Calculated properties

## half-Heusler TbNiSb
GW (G0W0 from r2SCAN) results
Z factor at the valence band edge: 0.77
spectral weight of the quasiparticle peak at the CBM: 0.71

## Cu(SCN)2 (space group P-1)
GW (G0W0 from r2SCAN) results
Z factor at the valence band edge: 0.70
spectral weight of the quasiparticle peak at the CBM: 0.67